Calculated properties

At the PBEsol+U level, MgZnO2 [#156] shows a unit cell volume of 46.01 Å³ and a number of formula units Z of 1.
According to PET-OMat-S (machine-learned potential), Pb3Si4C3 [#160] has a unit cell volume (hexagonal axes) of 640.1 Å³, a number of atoms in the cell of 30 and a volume per atom of 21.34 Å³.
According to PBE+D3(BJ), BiSb3S6 [#160] has a unit cell volume (hexagonal axes) of 721.6 Å³ and a number of atoms in the cell of 30.
According to rVV10, TaHf2S2Se4 [#8] has a unit cell volume of 425.9 Å³ and a number of formula units Z of 2.
According to r2SCAN, MgTiIrAl [#216] has a unit cell volume of 240.1 Å³ and a number of atoms in the cell of 16.
According to revPBE+D3, smithsonite (ZnCO3) [#167] has a unit cell volume (hexagonal axes, Z = 6) of 289.5 Å³ and a volume per atom of 9.650 Å³.
At the HSE06 level, Ru2B3 [#194] shows a unit cell volume (Z = 2) of 91.85 Å³ and a volume per atom of 9.185 Å³.
According to r2SCAN, Ir3CuAl12 [Pmm2] has a unit cell volume of 243.4 Å³ and a number of atoms in the cell of 16.
According to r2SCAN+rVV10, MnTa2NbS8 [#25] has a unit cell volume (12 atoms) of 229.4 Å³.
At the r2SCAN level, AuBiAs6P8 [#62] shows a unit cell volume of 1561 Å³ and a number of formula units Z of 4.
According to r2SCAN, CeRhGe2 [#63] has a unit cell volume (16 atoms) of 321.9 Å³.
According to LDA, Hf3Pt [#194] has a unit cell volume (8 atoms) of 148.7 Å³.
At the SevenNet-l3i5 (machine-learned potential) level, Ti2V2NiZn [#119] (remark: doubtful: it relaxed to a cell whose proportions differ from the given one's by over 8%) shows a unit cell volume of 344.2 Å³, a number of atoms in the cell of 24 and a volume per atom of 14.34 Å³.
At the TPSS level, BiSb [#160] shows a unit cell volume (hexagonal axes, Z = 3) of 201.6 Å³.
At the PET-OMAD-S (machine-learned potential) level, In4Al3P4Sb3 [#160] shows a unit cell volume (hexagonal axes, 42 atoms) of 1125 Å³.
According to r2SCAN, LiSbF6 [#148] has a unit cell volume (hexagonal axes, Z = 3) of 306.7 Å³.
According to r2SCAN+U, CrMoF6 [#225] has a unit cell volume of 495.7 Å³, a number of atoms in the cell of 32 and a volume per atom of 15.49 Å³.
According to PET-OMat-S (machine-learned potential), Si3As4 [#215] has a unit cell volume (Z = 1) of 154.6 Å³.
At the LDA level, Si2GeSn [#115] shows a unit cell volume of 94.06 Å³ and a number of formula units Z of 1.
According to r2SCAN, FeCu4S4 [I-42m] has a unit cell volume (Z = 2) of 299.5 Å³.
According to PBEsol, Hf8NiGe3 [#89] has a unit cell volume of 221.3 Å³ and a number of atoms in the cell of 12.
At the HSE06+D3 level, C16H24Cl2N2O4 [#2] shows a unit cell volume (Z = 1) of 417.5 Å³.
At the PBEsol level, Zr5Te3S [#8] shows a unit cell volume of 416.2 Å³ and a number of formula units Z of 2.
At the r2SCAN+U+rVV10 level, TlFeCl3F [#38] shows a unit cell volume of 290.9 Å³ and a number of formula units Z of 2.